CdHgSe2 [Cm], (010)-oriented surface, top layer CdHgSe2, then CdHgSe2, from the bulk band edges | r²SCAN+rVV10 | surface ionization energy: 5.71 eV
As4BeGe2Zn [I-4], (110)-oriented surface, top layer As, then ZnGe, from the bulk band edges | r2SCAN | surface ionization energy: 5.07 eV
monoclinic AgO, (001)-oriented surface, top layer O, then 2 Ag, from the bulk band edges | r2SCAN | surface ionization energy: 5.89 eV
FeH6MgRb2 [P-3m1], (11-20)-oriented surface, 11.9 Å thick | HSE12s | surface ionization energy: 4.45 eV
InAlTe3 [Cc], (010) surface | r2SCAN | surface ionization energy: 5.34 eV
BiO6TaTi [P-31c], (10-10)-oriented surface, top layer half a layer of Bi2O4, then TiTa, from the bulk band edges | HSE06 | surface ionization energy: 5.95 eV
B4S7Sr [Pmn21], (100)-oriented surface, top layer SrS, then BS2, from the bulk band edges | HSE06 | surface ionization energy: 5.33 eV
SiP, sheet, two layers, parallel, P over Si | r2SCAN | ionization potential: 5.76 eV
CaHI, Ca-site Sr in a sheet, with 12.5% strontium | HSE06 | ionization potential: 7.19 eV
Bi2SnTe4 [R-3m], (0001)-oriented surface | r²SCAN+rVV10 | surface ionization energy: 5.26 eV
LaMgO6SrTa [Pc], (010)-oriented surface | r²SCAN+rVV10 | surface ionization energy: 6.04 eV
Cs2CoF6 [Fm-3m], (110) surface, ending in 2 F over Cs2CoF2, from the bulk band edges | r²SCAN+U | surface ionization energy: 8.19 eV
Cl5H3IrK2N [Pnma], (100)-oriented surface, top layer H, then NH2 (out of NH2Cl), Cl (out of NH2Cl) and IrCl2, from the bulk band edges | HSE06 | surface ionization energy: 5.40 eV
ScAsO3 [Pnma], (001) surface | r2SCAN | surface ionization energy: 5.67 eV
delafossite CuLaO2, (11-20)-oriented surface, top layer CuLaO2, then CuLaO2, from the bulk band edges | r2SCAN | surface ionization energy: 3.93 eV
BaO2Zn [Pna21], (100)-oriented surface, 9.5 Å thick | r2SCAN | surface ionization energy: 2.66 eV
O4Sr3Zn [Cmmm], (221)-oriented surface, top layer O, then SrZn, from the bulk band edges | HSE06 | surface ionization energy: 4.77 eV
CaIrO6Sr3 [R-3c], (11-20)-oriented surface | r2SCAN | surface ionization energy: 2.37 eV
F6H6O2Zr [C2/c], (010)-oriented surface, top layer 2 H, then 2 F, from the bulk band edges | r²SCAN+rVV10 | surface ionization energy: 9.26 eV
PbZr3O7 [P21/m], (001) surface, ending in O over O and Zr, from the bulk band edges | r2SCAN | surface ionization energy: 5.58 eV
AcCl3 [P63/m], (12-30)-oriented surface, top layer Cl, then Cl, Ac and 2 Cl, from the bulk band edges | HSE06 | surface ionization energy: 8.72 eV
CaSSeSr [R3m], (10-14)-oriented surface, top layer CaSSeSr, then CaSSeSr, from the bulk band edges | r²SCAN+rVV10 | surface ionization energy: 4.79 eV
rhabdophane-type LaO4P, (11-20)-oriented surface, top layer half a layer of O, then half a layer of O, half a layer of La2P2, half a layer of O, 2 O, half a layer of O and LaP, from the bulk band edges | r2SCAN | surface ionization energy: 7.57 eV
O8Ta2Zn3 [C2/c], (110)-oriented surface | r2SCAN | surface ionization energy: 7.49 eV
MoSe2Te2W [Cm], freestanding sheet, layer count 3 | HSE06+D3 (remark: doubtful) | surface ionization energy: 5.16 eV
Bi2Sb4Se4Te5 [Cm], freestanding sheet, 1 ML | HSE06+D3(BJ) (remark: doubtful) | surface ionization energy: 5.28 eV
Ca2Ti2SnO8 [C2/m], (110) surface, 10.5 Å film | HSE12s | surface ionization energy: 7.49 eV
α-OSn, (001)-oriented surface | r2SCAN | surface ionization energy: 4.51 eV [lab value: OSn (P4/nmm): surface ionisation energy 4.65 eV (film, p-type, measured in air, photoelectron spectroscopy in air)]
S4SiSnSr [P21/m], (10-1)-oriented surface, top layer Sr, then S, from the bulk band edges | HSE06 | surface ionization energy: 5.44 eV
MgO3Zr [R3c], (11-20)-oriented surface, top layer half a layer of O, then O, half a layer of O and Mg2Zr2, from the bulk band edges | HSE06 | surface ionization energy: 8.19 eV
AlCa2FO9Si2Ti [P1], (110)-oriented surface, top layer 2 O, then 2 O and Ca2AlTiSi2OF, from the bulk band edges | HSE06 | surface ionization energy: 8.32 eV
GaInSe3TeZn [P1], (001)-oriented surface, top layer half a layer of Ga, then 2 Se, from the bulk band edges | HSE06 | surface ionization energy: 6.53 eV